Computed values

formula, space group, theory, result
LaCrF6, R-3m, r2SCAN+SOC, MAE/V -0.090 MJ/m³; anisotropy energy E_ani -0.054 meV per magnetic atom; spin magnetization 0.36 T
Ba₅Ru₂O₁₀, P6₃/mmc, r2SCAN+SOC, MAE/V -0.21 MJ/m³
VRhGe, Pnma, r2SCAN+SOC, MAE/V 0.41 MJ/m³; anisotropy energy E_ani 0.11 meV per magnetic atom
TaMn₅Al₄, P4/mmm, r2SCAN+SOC, MAE/V 2.91 MJ/m³; anisotropy energy E_ani 0.53 meV per magnetic atom